compound  space group  case  theory  redness a*  yellowness b*  chroma C*  share of sunlight that a flat surface absorbs [%]  transmittance of daylight through a film 10 nm thick [%]  width of the hyperbolic range of photon energy [eV]
Cs8O4Rb9  P-3, No. 147  wavelength: 633, thickness: 10  r²SCAN  13  43  45  52  90  0.11